{"compound": "SbO2F", "space_group": "Cc", "system": "Sb vacancy", "method": "r2SCAN with HSE06 band edges", "remark": "further charges may be stable", "unpaired electrons (charge 0)": 1, "unpaired electrons (charge -1)": 0.00, "unpaired electrons (charge -3)": 0.00}
{"compound": "As1 P3 Si2 Zn2", "space_group": "C2, monoclinic", "system": "Cr-on-Zn substitution", "method": "r2SCAN with HSE06 band edges", "unpaired electrons (charge +1)": 3, "unpaired electrons (charge 0)": 4, "unpaired electrons (charge -1)": 5}
{"compound": "LiNbO3-type MgTiO3", "system": "interstitial Mg", "method": "r2SCAN with HSE06 band edges", "remark": "further charges may be stable", "unpaired electrons (charge +2)": 0.00, "unpaired electrons (charge +1)": 1}
{"compound": "Ba1 Te3", "space_group": "P-421m, tetragonal", "system": "F-on-Te substitution, 4e site (0.2, 0.7, 0.5)", "method": "r2SCAN+rVV10 with HSE06 band edges", "unpaired electrons (charge +1)": 0.00, "unpaired electrons (charge 0)": 1, "unpaired electrons (charge -1)": 0.00}
{"compound": "CsYCdSe3", "space_group": "Cmcm", "system": "N on Se's site, site 4c at 0 0.94 0.25", "method": "r2SCAN+rVV10 with HSE06 band edges", "remark": "further charges may be stable", "unpaired electrons (charge 0)": 1, "unpaired electrons (charge -1)": 0.00}
{"compound": "B2 Ca1 O6 Si1", "space_group": "R-3, rhombohedral", "system": "La-on-Ca substitution", "method": "r2SCAN with HSE06 band edges", "unpaired electrons (charge +1)": 0.00, "unpaired electrons (charge 0)": 1, "unpaired electrons (charge -1)": 0.00, "unpaired electrons (charge -2)": 1, "unpaired electrons (charge -3)": 0.00}
{"compound": "KY3F10", "space_group": "Fm-3m", "system": "Hf on Y's site", "method": "r2SCAN with HSE06 band edges", "unpaired electrons (charge +1)": 0.00, "unpaired electrons (charge 0)": 1, "unpaired electrons (charge -1)": 0.00}
{"compound": "hexagonal CsCdBr3", "system": "vacant Cs site", "method": "r2SCAN+rVV10 with HSE06 band edges", "remark": "further charges may be stable", "unpaired electrons (charge +1)": 0.00, "unpaired electrons (charge 0)": 1, "unpaired electrons (charge -1)": 0.00}
{"compound": "O4 Sr1 Y2", "space_group": "Pnma, orthorhombic", "system": "Mg-on-Y substitution, Wyckoff position 4c at (0.08, 0.25, 0.39)", "method": "r2SCAN with HSE06 band edges", "unpaired electrons (charge +1)": 0.00, "unpaired electrons (charge 0)": 1, "unpaired electrons (charge -1)": 0.00}
{"compound": "Ba1 O6 Pd1 Te1", "space_group": "P312, trigonal", "system": "antisite Pd on the Ba sublattice", "method": "r2SCAN with HSE06 band edges", "remark": "further charges may be stable", "unpaired electrons (charge 0)": 2, "unpaired electrons (charge -1)": 1, "unpaired electrons (charge -2)": 0.00}
{"compound": "N8 Si6 Sr1", "space_group": "Imm2, orthorhombic", "system": "vacant N site, Wyckoff position 4c at (0.21, 0, 0.56)", "method": "r2SCAN with HSE06 band edges", "remark": "further charges may be stable", "unpaired electrons (charge +2)": 1, "unpaired electrons (charge +1)": 0.00, "unpaired electrons (charge 0)": 1, "unpaired electrons (charge -1)": 0.00, "unpaired electrons (charge -2)": 1}
{"compound": "Sr3ScP3", "space_group": "P21/c", "system": "P vacancy, site 4e at 0.38 0.08 0.66", "method": "r2SCAN+rVV10 with HSE06 band edges", "unpaired electrons (charge +3)": 0.00, "unpaired electrons (charge +2)": 1, "unpaired electrons (charge +1)": 0.00, "unpaired electrons (charge 0)": 1}
{"compound": "O8 Se1 Te3", "space_group": "P-1, triclinic", "system": "S-on-O substitution, 2i position, fractional coordinates 0.32, 0.36, 0.07", "method": "r2SCAN+rVV10 with HSE06 band edges", "remark": "further charges may be stable", "unpaired electrons (charge +4)": 0.00, "unpaired electrons (charge +3)": 1, "unpaired electrons (charge 0)": 0.00, "unpaired electrons (charge -2)": 0.00, "unpaired electrons (charge -4)": 0.00}
{"compound": "O6 Sc1 Y3", "space_group": "R-3, rhombohedral", "system": "interstitial Sc", "method": "r2SCAN with HSE06 band edges", "unpaired electrons (charge +3)": 0.00, "unpaired electrons (charge +2)": 1, "unpaired electrons (charge 0)": 1, "unpaired electrons (charge -1)": 2}
{"compound": "Se2 Te1 Zn3", "space_group": "Cc, monoclinic", "system": "interstitial Te", "method": "r2SCAN+rVV10 with HSE06 band edges", "unpaired electrons (charge +2)": 0.00, "unpaired electrons (charge +1)": 1, "unpaired electrons (charge 0)": 0.00}
{"compound": "Cs1 Se3 Sn1", "space_group": "P-1, triclinic", "system": "As-on-Se substitution, 2i position, fractional coordinates 0.19, 0.62, 0.61", "method": "r2SCAN+rVV10 with HSE06 band edges", "unpaired electrons (charge +1)": 0.00, "unpaired electrons (charge 0)": 1, "unpaired electrons (charge -1)": 0.00}
{"compound": "Ge2 N2 O1", "space_group": "Cmc21, orthorhombic", "system": "antisite Ge on the N sublattice", "method": "r2SCAN with HSE06 band edges", "unpaired electrons (charge +3)": 0.00, "unpaired electrons (charge 0)": 1, "unpaired electrons (charge -1)": 0.00}
{"compound": "CsDyS4", "space_group": "P4/nbm", "system": "As on S's site", "method": "r2SCAN+rVV10 with HSE06 band edges", "unpaired electrons (charge 0)": 1, "unpaired electrons (charge -1)": 0.00}
{"compound": "tetradymite (Bi2Te2S)", "space_group": "R-3m, rhombohedral", "system": "Ce-on-Bi substitution", "method": "r2SCAN+rVV10 with HSE06 band edges", "remark": "further charges may be stable", "unpaired electrons (charge +1)": 0.00, "unpaired electrons (charge 0)": 1}
{"compound": "Mg1 O6 Pd1 Pt2", "space_group": "Cmmm, orthorhombic", "system": "Fe-on-Mg substitution", "method": "r2SCAN with HSE06 band edges", "unpaired electrons (charge +1)": 5, "unpaired electrons (charge 0)": 4}
{"compound": "ordered Mg0.5Zn0.5Se", "space_group": "Cm, monoclinic", "system": "Li-on-Mg substitution, 2a (0, 0, 0)", "method": "r2SCAN+rVV10 with HSE06 band edges", "remark": "further charges may be stable", "unpaired electrons (charge 0)": 1, "unpaired electrons (charge -1)": 0.00}
{"compound": "scheelite-type ZrSiO4", "system": "antisite Zr on the Si sublattice", "method": "r2SCAN with HSE06 band edges", "unpaired electrons (charge +1)": 1, "unpaired electrons (charge 0)": 0.00}
{"compound": "Lu4 O12 Zr3", "space_group": "P1, triclinic", "system": "Nb-on-Zr substitution, 1a (0.39, 0.69, 0.86)", "method": "r2SCAN with HSE06 band edges", "unpaired electrons (charge +1)": 0.00, "unpaired electrons (charge 0)": 1, "unpaired electrons (charge -1)": 2, "unpaired electrons (charge -2)": 1}
{"compound": "baddeleyite-type NbON", "system": "C-on-O substitution", "method": "r2SCAN with HSE06 band edges", "remark": "further charges may be stable", "unpaired electrons (charge +4)": 0.00, "unpaired electrons (charge +2)": 0.00, "unpaired electrons (charge +1)": 1, "unpaired electrons (charge -2)": 0.00}